| crystal | space group | system | method | remark | result |
|---|---|---|---|---|---|
| O15Pd5Sr6 | C2, monoclinic | O-site vacancy, Wyckoff 4c, x = 0.14, y = 0.85, z = 0.85 | r2SCAN with HSE06 band edges | - | E_rel (e⁻ capture at q = +1) 0.45 eV; mean energy of the phonons coupled to electron capture by a center of charge +1 56 meV; emission bandwidth at 300 K for electron capture by a center of charge +1 0.42 eV |
| Ag2BeSe4Sn | I-42m, tetragonal | Sn-site vacancy | r2SCAN+rVV10 with HSE06 band edges | further charges may be stable | reorganization energy for hole capture by the q = -1 defect 0.08 eV; full width at half maximum of the emission band at 300 K for hole capture at charge -1 0.16 eV |